First-principles data

[r²SCAN] LiMgGa₄ (P6̄m2, No. 187): perceptual lightness L* = 83, a* = -7, colour coordinate b* = -3, C* = 8
[PBEsol+DMFT] Fe₃Co₃PdNi₅ (Pmm2, No. 25): largest lasting magnetic moment of any d shell in the paramagnetic regime = 2.515 μ_B, maximum instantaneous local moment of a d shell = 2.740 μ_B
[r²SCAN] WMn₃Pt₁₂ (P4/mmm, No. 123): density of states at the Fermi energy = 0.69 per eV per atom
[r²SCAN] YAl7N8 (Cm): upper-bound estimate of the polarization reversal barrier E_b = 284 meV per atom, upper limit on the depth of the polar energy well = 164 meV per atom, intrinsic coercive field E_c (upper bound) = 163 MV/cm, energy of the nonpolar reference structure relative to the polar phase = 233 meV per atom